{"compound": "In4NPAs2", "space_group": "P-4m2", "method": "TASK", "onset of strong absorption (10 per μm) [eV]": 1.687, "reflectance at 589 nm [%]": 27.44, "refractive index at 589 nm": 3.047, "extinction coefficient at 589 nm": 0.647, "refractive index at 193 nm": 1.887, "extinction coefficient at 193 nm": 2.313}
{"compound": "Sc₆Mg₂C", "space_group": "Fm3̄m", "method": "r²SCAN", "field gradient Vzz (Sc) [×10²¹ V/m²]": -4.42, "field gradient's asymmetry (Sc)": 0.00, "quadrupole coupling size (Sc) [MHz]": 23.5, "highest NQR line (Sc) [MHz]": 5.04, "field gradient Vzz (Mg) [×10²¹ V/m²]": 0.00, "field gradient Vzz (C) [×10²¹ V/m²]": 0.00}